Computed values

1. orthorhombic W3V2Nb3 (Cmmm): HSE06 volume of the conventional unit cell 253.9 Å³, number of atoms in the cell 16
2. monoclinic GaBa3N3 (P21/c): r²SCAN volume of the conventional unit cell 559.4 Å³, number of formula units Z 4
3. orthorhombic PtGdGe (Pnma): r²SCAN volume of the conventional unit cell 237.4 Å³, number of atoms in the cell 12
4. Fe2PdNi (Pmm2): PET-OMat-S (machine-learned potential) volume of the conventional unit cell 50.34 Å³, number of formula units Z 1
5. tetragonal ScAuFr2Br2Cl4 (I4/mmm): AM05 volume of the conventional unit cell 680.9 Å³, number of formula units Z 2
6. K2S (Pnma): r2SCAN+rVV10 volume of the conventional unit cell 358.0 Å³, number of formula units Z 4
7. tetragonal SnPbF4: r2SCAN+rVV10 volume of the conventional unit cell 187.4 Å³, number of atoms in the cell 12
8. Ir4Cu3Al (I4/mmm): PBEsol volume of the conventional unit cell (Z = 2) 206.3 Å³, volume per atom 12.89 Å³